When La3Ni2Zn4 (C2/m) is calculated with DFT (r2SCAN), the principal component of the electric field gradient at the nickel site is 6.00 ×10²¹ V/m², the electric field gradient asymmetry η at the nickel nucleus is 0.35, the size of the Ni NMR quadrupolar coupling CQ is 23.5 MHz and the highest Ni NQR frequency is 12.0 MHz.
When Al₂GaLa (Cmcm) is calculated with DFT (r2SCAN), the ε2 at 3 eV excluding the intraband (Drude) term is 13 and the ε2 at 5 eV excluding the intraband (Drude) term is 9.9.
When N₃Ti₂V₄Zn₃ (C2/c) is calculated with DFT (r2SCAN), the plasma energy is 2.10 eV, the rms band velocity at the Fermi level is 1.93 ×10⁵ m/s, the figure of merit ρ0λ is 23.4 ×10⁻¹⁶ Ω m², the ħω_p,min is 1.98 eV, the largest principal plasma frequency is 2.20 eV and the product of resistivity and electron mean free path along the most favourable axis is 22.0 ×10⁻¹⁶ Ω m².
When C₉H₁₆ClCuNO₈ (P-1) is calculated with hybrid DFT (HSE06), the calculated minimum direct energy gap is 4.28 eV.
When holes in NH4La(SO4)2 (P21/m) is calculated with r2SCAN with spin–orbit coupling (remark: The holes are so heavy that they may hop rather than move in bands, which the calculation assumes), the S (600 K, doping 1e+18 cm⁻³) is 852 μV K⁻¹, the S (600 K, doping 1e+19 cm⁻³) is 654 μV K⁻¹, the S (600 K, doping 1e+20 cm⁻³) is 456 μV K⁻¹ and the S (600 K, doping 1e+21 cm⁻³) is 260 μV K⁻¹.
We ran MACE-MPA-0 (machine-learned potential) on GeTaV (Imma) and found that its lowest Γ-point phonon frequency excluding acoustic modes (imaginary reported as negative) is 72.15 cm-1.
We ran r2SCAN shifted to the HSE06 gap with spin–orbit coupling on BiHf₂Ir₂Sb (Pm) and found that its calculated absorption onset relative to the band gap is 0.00 eV, its energy at which direct absorption first reaches 10 per micrometre is 2.07 eV, its α at 589 nm (direct transitions only) is 11 per μm and its limiting efficiency of a 0.5-micrometre-thick solar cell based on the direct absorption spectrum is 20.9 %.
We ran r2SCAN+rVV10 on GeLa₄P₂S (P2/m) and found that its ρλ figure of merit along the worst transport axis is 116 ×10⁻¹⁶ Ω m².
When sodalite-type tetracalcium trialuminate is calculated with DFT (r2SCAN), the magnetic moment per atom is 0.00 μB per atom.
When PbBi2S4 (R-3m) is calculated with r2SCAN with the gap of HSE06, with independent particles, the 365 nm k value of the film is 3.05 and the index of refraction of the film at 365 nm is 4.86.
We ran DFT (r2SCAN) on GaSbY₄ (C2/c) and found that its calculated energy band gap is 0.00 eV.
We ran r2SCAN+rVV10 shifted to the HSE06 gap on O₇Se₂U (P-1) and found that its energy at which direct absorption first reaches 1 per micrometre is 4.33 eV, its calculated absorption onset relative to the band gap is 0.09 eV, its energy at which direct absorption first reaches 10 per micrometre is 4.55 eV, its α at 589 nm (direct transitions only) is 0.00 per μm and its limiting efficiency of a 0.5-micrometre-thick solar cell based on the direct absorption spectrum is 0.0 %.